| crystal | symmetry | theory | n-type doping limit below the CBM [eV] |
|---|---|---|---|
| AuAgTeSe3 | P2_1/m | r2SCAN+rVV10 with HSE06 band edges | -0.46 |